DFT results

compound, symmetry, method, result
SnAuY2, Amm2, r2SCAN meta-GGA, unscreened free-electron (Drude) plasma energy 2.84 eV; lowest principal unscreened plasma frequency 1.91 eV; ħω of the lowest plasmon 12.91 eV; solar energy absorption of an opaque layer 50 %; visible light transmittance of a 10 nm film 29 %; spectral width of the indefinite-permittivity range 0.08 eV
Sn3SbTe2, Immm, r2SCAN+rVV10, unscreened free-electron (Drude) plasma energy 5.15 eV; lowest principal unscreened plasma frequency 4.46 eV; ħω of the lowest plasmon 14.92 eV; −ε′/ε″ (633 nm) 0.65; solar energy absorption of an opaque layer 28 %; visible light transmittance of a 10 nm film 11 %
Bi2MnEu, I4/mmm, r2SCAN+rVV10, unscreened free-electron (Drude) plasma energy 2.60 eV; lowest principal unscreened plasma frequency 0.27 eV; solar energy absorption of an opaque layer 50 %; visible light transmittance of a 10 nm film 36 %; mean imaginary part of the interband dielectric function from 800 to 2500 nm 25
TiMo2, I4/mmm, r2SCAN meta-GGA, unscreened free-electron (Drude) plasma energy 6.18 eV; lowest principal unscreened plasma frequency 4.40 eV; ħω of the lowest plasmon 11.05 eV; solar energy absorption of an opaque layer 36 %; visible light transmittance of a 10 nm film 14 %; spectral width of the indefinite-permittivity range 0.00 eV
AgSrGe2, Pnma, r2SCAN meta-GGA, unscreened free-electron (Drude) plasma energy 3.16 eV; lowest principal unscreened plasma frequency 1.87 eV; ħω of the lowest plasmon 12.94 eV; solar energy absorption of an opaque layer 54 %; visible light transmittance of a 10 nm film 32 %; spectral width of the indefinite-permittivity range 0.14 eV
Au5Ge, C2, r2SCAN meta-GGA, unscreened free-electron (Drude) plasma energy 5.88 eV; lowest principal unscreened plasma frequency 5.05 eV; −ε′/ε″ (633 nm) 0.71; solar energy absorption of an opaque layer 29 %; visible light transmittance of a 10 nm film 25 %; spectral width of the indefinite-permittivity range 0.00 eV
CuTh2Si3, P-6m2, r2SCAN meta-GGA, unscreened free-electron (Drude) plasma energy 4.37 eV; lowest principal unscreened plasma frequency 2.65 eV; ħω of the lowest plasmon 15.46 eV; solar energy absorption of an opaque layer 40 %; visible light transmittance of a 10 nm film 20 %; spectral width of the indefinite-permittivity range 0.00 eV
Zn9Rh2Y3, Immm, r2SCAN meta-GGA, unscreened free-electron (Drude) plasma energy 3.77 eV; lowest principal unscreened plasma frequency 2.82 eV; ħω of the lowest plasmon 13.54 eV; −ε′/ε″ (633 nm) 0.79; solar energy absorption of an opaque layer 33 %; visible light transmittance of a 10 nm film 33 %
PtRh2Sb, Immm, r2SCAN meta-GGA, unscreened free-electron (Drude) plasma energy 4.85 eV; lowest principal unscreened plasma frequency 4.01 eV; ħω of the lowest plasmon 21.96 eV; −ε′/ε″ (633 nm) 0.25; solar energy absorption of an opaque layer 37 %; visible light transmittance of a 10 nm film 21 %
PtPdNb, Imm2, r2SCAN meta-GGA, unscreened free-electron (Drude) plasma energy 6.15 eV; lowest principal unscreened plasma frequency 4.07 eV; ħω of the lowest plasmon 11.97 eV; solar energy absorption of an opaque layer 40 %; visible light transmittance of a 10 nm film 19 %; spectral width of the indefinite-permittivity range 0.00 eV
Al2PdCr, P4/mmm, r2SCAN meta-GGA, unscreened free-electron (Drude) plasma energy 3.61 eV; ħω of the lowest plasmon 17.94 eV; solar energy absorption of an opaque layer 51 %; visible light transmittance of a 10 nm film 28 %; spectral width of the indefinite-permittivity range 0.00 eV; mean imaginary part of the interband dielectric function from 800 to 2500 nm 21
AuAs2Te, P2/m, r2SCAN meta-GGA, unscreened free-electron (Drude) plasma energy 8.49 eV; lowest principal unscreened plasma frequency 5.84 eV; ħω of the lowest plasmon 17.50 eV; −ε′/ε″ (633 nm) 1.5; solar energy absorption of an opaque layer 20 %; visible light transmittance of a 10 nm film 21 %